Computed values

Formula  Space group  Functional  Result
BaRhBiAs  P4/nmm  r2SCAN+rVV10  energy above the convex hull 87 meV per atom; cohesive energy (E_coh) 4.22 eV atom⁻¹; DOS at the Fermi level 0.62 per eV per atom; band value of the electronic specific heat coefficient 5.84 mJ/(mol K²); theoretical density 7.94 g/cm3; spin-orbit-corrected formation energy per atom -0.805 eV atom⁻¹
La2ScRh4P3  P-4m2  DFT (r2SCAN)  energy above the convex hull 88 meV per atom; cohesive energy (E_coh) 5.59 eV atom⁻¹; DOS at the Fermi level 0.60 per eV per atom; band value of the electronic specific heat coefficient 14.2 mJ/(mol K²); theoretical density 7.77 g/cm3